Computed values

Sr3Ni4Ir2As6 [Immm] / r²SCAN / formation energy relative to the convex hull: 30 meV/atom / atomization energy per atom: 4.40 eV per atom / DOS at the Fermi level: 0.50 per eV per atom / γ_bare: 17.5 mJ/(mol K²) / calculated density: 7.71 g/cc / energy of formation including the spin-orbit interaction: -0.700 eV per atom
Zr3NiO [Cmcm] / PBEsol+DMFT / Sommerfeld coefficient: 8.485 mJ/(mol K²)
Na3Pa2NpSe6 [C2/m] / r²SCAN+rVV10 / formation energy relative to the convex hull: 20 meV/atom / atomization energy per atom: 4.76 eV per atom / DOS at the Fermi level: 0.32 per eV per atom / γ_bare: 9.0 mJ/(mol K²) / calculated density: 6.67 g/cc / energy of formation including the spin-orbit interaction: -1.556 eV per atom
Fe6Ni5Pt [Cmmm] / r²SCAN / formation energy relative to the convex hull: 8 meV/atom / atomization energy per atom: 4.89 eV per atom / DOS at the Fermi level: 0.61 per eV per atom / γ_bare: 17.4 mJ/(mol K²) / calculated density: 9.79 g/cc / energy of formation including the spin-orbit interaction: -0.142 eV per atom
(11-20) CoNiCu2 surface [P-6m2], 4.9 Å thick layer / PBEsol+DMFT / Sommerfeld coefficient: 60.12 mJ/(mol K²)
amorphous niobium tellurium oxide (Nb0.71Te0.29O2.355) / r²SCAN+rVV10 (remark: a learned potential made the glass) / vibrational entropy at 300 K: 2.49 k_B per atom / zero-point energy: 69.2 meV/atom
NbAsSe3 [Pnma] / r²SCAN+rVV10 / formation energy relative to the convex hull: 97 meV/atom / atomization energy per atom: 4.14 eV per atom / DOS at the Fermi level: 0.33 per eV per atom / γ_bare: 3.95 mJ/(mol K²) / calculated density: 5.38 g/cc
CrRu3 [Pm-3m] / PBEsol+DMFT / Sommerfeld coefficient: 12.788 mJ/(mol K²)
Pd8GaAl2 [Immm] / r²SCAN / formation energy relative to the convex hull: 42 meV/atom / atomization energy per atom: 4.50 eV per atom / DOS at the Fermi level: 0.30 per eV per atom / γ_bare: 7.7 mJ/(mol K²) / calculated density: 9.91 g/cc
Mg3Zn2Ga4 [C2/m] / r²SCAN / formation energy relative to the convex hull: 35 meV/atom / atomization energy per atom: 2.28 eV per atom / DOS at the Fermi level: 0.25 per eV per atom / γ_bare: 5.40 mJ/(mol K²) / calculated density: 4.97 g/cc
GdMoN3 [C2/c] / r²SCAN / S_vib(50 K): 10.0 J/(mol K) / S_vib(100 K): 31.0 J/(mol K) / S_vib(200 K): 72.0 J/(mol K) / S_vib(298 K): 105.5 J/(mol K) / S_vib(600 K): 178.5 J/(mol K) / S_vib(1000 K): 238.5 J/(mol K)
AmTa4O11 [P6322] / r²SCAN / formation energy relative to the convex hull: 0.0 meV/atom / atomization energy per atom: 7.25 eV per atom / DOS at the Fermi level: 0.36 per eV per atom / γ_bare: 13.6 mJ/(mol K²) / calculated density: 9.03 g/cc / energy of formation including the spin-orbit interaction: -3.157 eV per atom